DFT results

When CdSnAs2 (I-42d) is measured, the thermal conductivity is 4 W/(m K) (298 K) and the thermal conductivity is 4 W/(m K) (chalcopyrite, 300 K).
Task: estimate the r²SCAN+rVV10 result for chalcopyrite CdSnAs2 (space group I-42d) (remark: without scattering by electrons).
Answer: lattice thermal conductivity along a at 300 K by the Boltzmann equation in r2SCAN 8.13 W/(m K), lattice thermal conductivity along b at 300 K by the Boltzmann equation in r2SCAN 8.13 W/(m K), lattice thermal conductivity along c at 300 K by the Boltzmann equation in r2SCAN 8.06 W/(m K), mean lattice thermal conductivity with one isotope of each element at 300 K by the Boltzmann equation in r2SCAN 8.21 W/(m K) and lattice thermal conductivity in its best direction at 300 K by the Boltzmann equation in r2SCAN 8.13 W/(m K)

Task: estimate the HSE06 result for C12H16CuN4O4 (space group P21/c).
Answer: sizes of the largest moments within atomic spheres (Cu) 0.76 μB

Task: estimate the r²SCAN+rVV10 result for monoclinic tantalum(IV) oxide (space group P21/c).
Answer: formation energy -2.90 eV per atom

Task: estimate the r²SCAN+rVV10 with HSE06 band edges result for a Sb dopant on a Se site in tetragonal Ga2TeSe4 (space group I4/m).
Answer: transition level above valence band (0/-1) 0.54 eV and transition level below conduction band (0/-1) 1.66 eV

Q: What does PBEsol+DMFT give for trigonal Nb3Cr3C2N4 (space group P3m1)?
A: The largest lasting moment of a d shell in the paramagnet is 2.745 μB and the largest instantaneous moment of a d shell is 3.004 μB.

Task: estimate the r2SCAN result for tetragonal Mg4CoZn (space group I4/mcm).
Answer: quadrupole coupling size (Co) 24.8 MHz, highest NQR line (Co) 5.32 MHz, field gradient Vzz (Zn) -6.45 ×10²¹ V/m², field gradient's asymmetry (Zn) 0.00, quadrupole coupling size (Zn) 19.0 MHz and highest NQR line (Zn) 5.71 MHz

Task: estimate the r2SCAN result for tetragonal LaZn3Ga4 (space group P4/mmm) (remark: metallic, and in good metals electrons carry most of the heat).
Answer: bulk over shear modulus 1.67, longitudinal sound speed 4.50 km/s, transverse sound speed 2.60 km/s, mean sound speed 2.88 km/s, Debye temperature 323 K and minimum lattice thermal conductivity 0.76 W/(m K)

Q: What does HSE06 + SOC give for holes in HfCoP (space group Pnma)?
A: The highest power factor over relaxation time (300 K) is 10 ×10¹⁰ W/(m K² s), the highest power factor over relaxation time (600 K) is 10 ×10¹⁰ W/(m K² s) and the highest power factor over relaxation time (900 K) is 5.0 ×10¹⁰ W/(m K² s).

Q: What does r²SCAN+rVV10 give for monoclinic Ra3PI2 (space group C2/m)?
A: The resistivity times mean free path along worst axis is 42.5 ×10⁻¹⁶ Ω m².

Task: estimate the r2SCAN result for hexagonal BaAg4Sn6 (space group P-6m2).
Answer: absorption of a small sphere in water (400 to 700 nm) 13 μm²/μm³ and absorption of a small sphere in water (700 to 1350 nm) 2.6 μm²/μm³

Task: estimate the HSE06 result for alpha′-hafnium molybdate.
Answer: theoretical band gap 4.88 eV

Task: estimate the PET-OMat-S (machine-learned potential) result for rhombohedral La4Zn2Al (space group R-3m).
Answer: formation energy -0.21 eV per atom

Q: What does HSE06 + SOC give for negative charge carriers (e⁻) in orthorhombic TlAgSe (space group Pnma)?
A: The highest power factor over relaxation time (300 K) is 11 ×10¹⁰ W/(m K² s), the highest power factor over relaxation time (600 K) is 34 ×10¹⁰ W/(m K² s) and the highest power factor over relaxation time (900 K) is 61 ×10¹⁰ W/(m K² s).

Q: What does r2SCAN give for tetragonal Mn2Ni (space group I41/amd)?
A: The log moment slope with log volume is 0.72 and the hydrostatic bulk modulus is 121 GPa.

Q: What does r2SCAN give for orthorhombic Ba2Pd5In3 (space group Ibam)?
A: The electrons per atom (filled shells, Ba 5p) is 5.9, the band centre from the Fermi level (filled shells, Ba 5p) is -13.55 eV, the electrons per atom (filled shells, Pd 4d) is 9.5, the band centre from the Fermi level (filled shells, Pd 4d) is -2.72 eV, the electrons per atom (filled shells, In 5s) is 1.3 and the band centre from the Fermi level (filled shells, In 5s) is -5.63 eV.

Q: What does r²SCAN+rVV10 give for amorphous Si94Al6 oxynitride with 13% N (remark: a learned potential made the glass)?
A: The electronic dielectric constant is 2.42 and the static dielectric constant is 4.61.

Task: estimate the r²SCAN + SOC result for monoclinic CuMo2SbO8 (space group C2/c) (remark: The undoped crystal's own electrons and holes change the coefficient by 10 μV/K or more up to 10¹⁹ per cm³ at 600 K and up to 10²⁰ at 900 K, and the second set's often at heavier doping and lower temperature too. Those values, of which some even have their sign reversed, hang on the gap, and on giving electrons and holes the same relaxation time. r2SCAN usually makes a gap too narrow. HSE06 gives these bands a gap of 1.51 eV; The holes are so heavy that they may hop rather than move in bands, which the calculation assumes).
Answer: undoped conductivity over relaxation time (600 K) 0.011 ×10¹⁸ per Ω m s and undoped conductivity over relaxation time (900 K) 0.15 ×10¹⁸ per Ω m s

Q: What does HSE06 give for the complex formed by a Li dopant on a Mg site and a Na dopant on a Mg site in periclase (magnesium monoxide) (remark: shallow levels aren't counted)?
A: The highest stable charge is 0 e and the lowest stable charge is -2 e.

Task: estimate the HSE06 result for monoclinic Rb5O2Cl2 (space group C2/m).
Answer: theoretical band gap 0.00 eV

Task: estimate the r²SCAN+U result for orthorhombic manganese monouranate (space group Imma).
Answer: mean phonon frequency (Mn) 183 cm-1, mean phonon frequency (U) 159 cm-1 and mean phonon frequency (O) 376 cm-1

Task: estimate the r2SCAN result for a random solid solution of Ta0.767V0.233B (space group Cmcm).
Answer: formation energy -0.86 eV per atom

Q: What does r2SCAN give for tetragonal YUPt6 (space group P4/mmm)?
A: The states at Fermi level with spin-orbit coupling is 0.61 per eV per atom.

Q: What does GW (G0W0@r²SCAN) give for monoclinic Zn2Ge2As3P (space group C2)?
A: The theoretical least direct gap is 1.37 eV, the quasiparticle weight at valence top is 0.77, the quasiparticle weight at conduction bottom is 0.78, the theoretical band gap with spin-orbit coupling is 1.31 eV and the theoretical least direct gap with spin-orbit coupling is 1.31 eV.

Q: What does MACE-MPA-0 (machine-learned potential) give for tetragonal Ta4CrC4 (space group I4/m) (remark: without LO-TO splitting)?
A: The highest zone-center phonon frequency is 702 cm⁻¹.